[r2SCAN+rVV10] CsK2Au3Bi2 (R-3m): unit cell volume (hexagonal axes, Z = 3) = 765.8 Å³
[LAK] Lu3InS (Pm-3m): volume of the unit cell = 128.2 Å³, number of formula units Z = 1
[SOGGA11] BaAuGe3 (I4mm): unit cell volume (Z = 2) = 230.6 Å³, volume per atom = 23.06 Å³
[r2SCAN] LaAuGe (P-6m2): cell volume = 72.27 Å³, number of atoms in the cell = 3
[HSE06] Ag4SnBi (F-43m): volume of the unit cell (Z = 4) = 514.3 Å³
[r2SCAN] Ti6RhGa (P4/mmm): unit cell volume = 129.2 Å³, number of atoms in the cell = 8, volume per atom = 16.15 Å³
[r2SCAN+rVV10] Cs4CeAc3S8 (R-3m): cell volume V (hexagonal axes, 48 atoms) = 1624 Å³, volume per atom = 33.83 Å³
[PBEsol] Ac3Mg3Ni2Zn (P-62m): cell volume = 216.1 Å³, number of atoms in the cell = 9
[r2SCAN] SrBi4Te3 (Pm-3m): cell volume = 280.1 Å³, number of formula units Z = 1
[RPBE] YBCO (Ba2YCu3O7): unit cell volume = 184.2 Å³, number of formula units Z = 1
[PBE] Mn3Fe2IrPt4 (P4/mmm): volume of the conventional unit cell (10 atoms) = 142.0 Å³, volume per atom = 14.20 Å³
[MACE-MPA-0 (machine-learned potential)] Ba2Y2SbAs (Cmcm): unit-cell volume = 822.3 Å³, number of formula units Z = 4